Y₃BiSe (Pnma, No. 62) | r²SCAN+rVV10 | partial DOS of Y 4d states at EF per eV and Y atom: 0.67 | partial DOS of Bi 6s states at EF per eV and Bi atom: 0.014 | partial DOS of Bi 6p states at EF per eV and Bi atom: 0.065 | partial DOS of Se 4p states at EF per eV and Se atom: 0.060
SrCaZn (P4/mmm, No. 123) | r2SCAN | partial DOS of Sr 4d states at EF per eV and Sr atom: 0.94 | partial DOS of Ca 3d states at EF per eV and Ca atom: 0.63 | partial DOS of Zn 3d states at EF per eV and Zn atom: 0.006
Ca₂CuSn₆ (Amm2, No. 38) | r2SCAN | partial DOS of Ca 3d states at EF per eV and Ca atom: 0.31 | partial DOS of Cu 3d states at EF per eV and Cu atom: 0.066 | partial DOS of Sn 5s states at EF per eV and Sn atom: 0.042 | partial DOS of Sn 5p states at EF per eV and Sn atom: 0.33
BaMg₃In₂ (C2/m, No. 12) | r2SCAN | partial DOS of Ba 5d states at EF per eV and Ba atom: 0.58 | partial DOS of In 5s states at EF per eV and In atom: 0.027 | partial DOS of In 5p states at EF per eV and In atom: 0.91
SrAu₂Sn₂ (C2/m, No. 12) | r2SCAN | partial DOS of Sr 4d states at EF per eV and Sr atom: 0.36 | partial DOS of Au 5d states at EF per eV and Au atom: 0.10 | partial DOS of Sn 5s states at EF per eV and Sn atom: 0.051 | partial DOS of Sn 5p states at EF per eV and Sn atom: 0.48
K₂MgBr₆ (C2/m, No. 12) | r²SCAN+rVV10 | partial DOS of Br 4p states at EF per eV and Br atom: 0.15
Sc₃Sn₇ (Cmmm, No. 65) | r2SCAN | partial DOS of Sc 3d states at EF per eV and Sc atom: 0.52 | partial DOS of Sn 5s states at EF per eV and Sn atom: 0.056 | partial DOS of Sn 5p states at EF per eV and Sn atom: 0.23
Fe₃Al₂Si₄ (Cmcm, No. 63) | r2SCAN | partial DOS of Fe 3d states at EF per eV and Fe atom: 0.34 | partial DOS of Al 3p states at EF per eV and Al atom: 0.049 | partial DOS of Si 3p states at EF per eV and Si atom: 0.061
Y₄RhZn₂Al (R3̄m, No. 166) | r2SCAN | partial DOS of Y 4d states at EF per eV and Y atom: 0.72 | partial DOS of Rh 4d states at EF per eV and Rh atom: 0.23 | partial DOS of Zn 3d states at EF per eV and Zn atom: 0.014 | partial DOS of Al 3p states at EF per eV and Al atom: 0.35
Pd₂Si (palladium silicide) (R3̄m, No. 166) | r2SCAN | partial DOS of Pd 4d states at EF per eV and Pd atom: 0.13 | partial DOS of Si 3p states at EF per eV and Si atom: 0.25
Ca₂Rh₆B (Fm3̄m, No. 225) | r2SCAN | partial DOS of Ca 3d states at EF per eV and Ca atom: 0.19 | partial DOS of Rh 4d states at EF per eV and Rh atom: 0.74 | partial DOS of B 2p states at EF per eV and B atom: 0.24
ScFe₃Ge₂ (P6₃/mmc, No. 194) | r2SCAN | partial DOS of Sc 3d states at EF per eV and Sc atom: 0.64 | partial DOS of Fe 3d states at EF per eV and Fe atom: 0.73 | partial DOS of Ge 4s states at EF per eV and Ge atom: 0.023 | partial DOS of Ge 4p states at EF per eV and Ge atom: 0.23